Computed values

Q: What does r²SCAN give for Ta6GeSb [Pm-3, No. 200]?
A: The ρ is 15.01 g/cc, the mean distance to the closest neighbouring atom is 2.672 Å, the cell length a is 5.212 Å and the average distance from the Ta site to its 14 nearest neighbors is 3.029 Å.

Q: What does r²SCAN give for barium metasilicate [Pnma, No. 62]?
A: The ρ is 4.41 g/cc and the E_coh is 6.27 eV per atom.
In the lab, BaSiO3 (P212121) shows a density of 4.4 g/cm³.

Q: What does r2SCAN+rVV10 give for (BF3)(PF3) [P21, No. 4]?
A: The ρ is 2.26 g/cc, the energy above the lowest-energy combination of other phases is 21 meV per atom and the E_coh is 4.65 eV per atom.

Q: What does r²SCAN give for LiGaAl3As3Se2 [Imm2, No. 44]?
A: The ρ is 3.91 g/cc, the energy above the lowest-energy combination of other phases is 13 meV per atom and the E_coh is 3.72 eV per atom.